* C6H6S6 (P21/c, no. 14): r2SCAN+rVV10 elastic constant (C11) 29.5 GPa, elastic constant (C12) 7.1 GPa, elastic constant (C13) 6.8 GPa, elastic constant (C22) 24.3 GPa, elastic constant (C23) 11.1 GPa, elastic constant (C33) 22.8 GPa